Hg4TeSeS2 (space group I-42m) by r2SCAN+rVV10 -> DOS at the Fermi level (SOC included) 0.00 per eV per atom
Al2CuLi3O6 (space group C2/m) by r2SCAN shifted to the HSE06 gap -> direct absorption onset at α = 1 μm⁻¹ 3.09 eV, calculated absorption threshold measured from the band-gap energy 0.08 eV, direct absorption onset at α = 10 μm⁻¹ 3.24 eV, direct absorption coefficient at 589 nm 0.00 per μm, ideal solar cell efficiency η (thickness L = 0.5 μm, direct absorption) 3.3 %
rock salt PaC by DFT (r2SCAN) -> shear modulus G 84.8 GPa, Young's modulus E 220 GPa, ν 0.30, ρ_calc 12.3 g/cm3, bulk modulus 180 GPa, A^U 0.07
YCeRb2Se4 (space group P2/m) by r2SCAN+rVV10 -> average volume per atom 31.5 Å³/atom
Sr6CdZrB6O18 (space group R-3) by r2SCAN shifted to the HSE06 gap -> ordinary refractive index at 589 nm 1.75, n (E ∥ c, λ = 589 nm) 1.77
C8H12O6P2 (space group P21/c) by r2SCAN+rVV10 -> energy spacing of the two uppermost valence bands 0.00 eV
tetragonal GeO2, fluorine-nitrogen pair (F_{O}–N_{O}) by hybrid DFT (HSE06) (remark: F_O–N_O(+6) may not be converged; the host may rearrange around F_O–N_O(+6)) -> total magnetization for charge state q = +6 0 Bohr magnetons
CuO (space group Cmce), -0.5% uniaxial strain along [100] by DFT-PBEsol -> calculated Eg 0.00 eV
TcPaPO (space group P4/nmm) by DFT (r2SCAN) -> ΔEf -2.03 eV per atom
Mg3Ga4 (space group Immm) by DFT (r2SCAN) -> average volume per atom 18.4 Å³/atom
Ca3Te2 (space group R-3m) by r2SCAN+rVV10 (remark: metallic, and in good metals electrons carry most of the heat) -> B/G ratio 1.94, speed of longitudinal sound waves 3.87 km/s, shear wave velocity 2.14 km/s, Debye-averaged speed of sound 2.39 km/s, characteristic Debye temperature Θ 215 K, theoretical minimum κL 0.42 W m-1 K-1
inverse perovskite BaLiF3, neutral lithium monovacancy (V_{Li}), Li-rich by DFT (r2SCAN) -> E_f 7.37 eV
Au2SrO4 (space group I41/a) by r2SCAN+rVV10 -> ρ_calc 9.37 g/cm3, decomposition energy (negative if stable) -218 meV atom⁻¹, cohesive energy Ec 4.28 eV per atom
Ga3InTeSe3 (space group Cm) by rVV10 (remark: without LO-TO splitting) -> highest-frequency Γ mode without LO–TO splitting 263 cm^-1
SrTa2O6 (001) [Pnma] covered by HoTl (110) [Pm-3m] by r2SCAN+rVV10 with HSE06 band edges (remark: this method failed a lab check: a barrier's change between two metals on one substrate; 4f levels left out) -> n-type Schottky barrier height 0.211 eV, p-type Schottky barrier height 4.59 eV
Zn3Al9S16 (space group R3m) by DFT (r2SCAN) -> σ_abs/V for a small spherical nanoparticle in water at λ = 400–700 nm 0.74 μm²/μm³, σ_abs/V for a small spherical nanoparticle in water at λ = 700–1350 nm 3.7 μm²/μm³
ScLa2SbO7 (space group Imma), at 600 K by DFT (r2SCAN) -> frequency at 50% cumulative lattice thermal conductivity 60 cm^-1, frequency at 90% cumulative lattice thermal conductivity 298 cm^-1
FePbO4 (space group P2/c) by r2SCAN+U -> magnetic moment 0.00 μB/atom
Ca3Co–HfO2 interface by DFT (r2SCAN) (remark: a learned potential made the glass) -> workfunction of the detached gate metal 2.810 eV
Ca5Ga2Sb6 (space group Pbam), Ge on Sb's site, site 4h at 0.02 0.4 0.5, in the growth that favours it most by r2SCAN+rVV10 with HSE06 band edges (remark: further charges may be stable) -> formation energy in the +1 charge state with the Fermi level at the valence band maximum 0.44 eV, formation energy in the 0 charge state with the Fermi level at the valence band maximum 0.29 eV, formation energy in the -1 charge state with the Fermi level at the valence band maximum 0.45 eV
ZnAu2MgSr2 (space group Ibam) by DFT (r2SCAN) -> absolute value of eQV_zz/h at the magnesium nucleus 1.68 MHz, maximum magnesium nuclear quadrupole resonance (NQR) frequency 0.477 MHz, EFG Vzz (Zn) 0.81 ×10²¹ V/m², EFG asymmetry (Zn) 0.31, absolute value of eQV_zz/h at the zinc nucleus 2.37 MHz, maximum zinc nuclear quadrupole resonance (NQR) frequency 0.699 MHz
C10H16CdN6NiO2 (space group C2/c) by hybrid DFT (HSE06) -> calculated minimum direct band gap 5.23 eV, calculated electronic band gap Eg with SOC included 5.22 eV
Li6CuF8 (space group I4/mmm) by DFT (r2SCAN) -> saturation magnetic polarisation Js 0.086 T
Y4Ru2Ag (space group R-3m) by DFT (r2SCAN) -> hyperbolic window width 0.00 eV, average interband ε₂ between 800 and 2500 nm 37